Computed values

crystal	space group	theory	plasma frequency along the a axis [eV]	unscreened plasma frequency along b [eV]	Drude plasma frequency for E ∥ c [eV]	highest Drude plasma frequency along any direction [eV]
orthorhombic MgPd$_{2}$	Pnma, no. 62	r2SCAN+rVV10	5.05	3.73	5.09	5.09
GeSb2	P-3m1	r2SCAN+rVV10	10.83	10.83	10.81	10.83
Y4As3	R-3m	r2SCAN+rVV10	2.63	2.63	1.09	2.63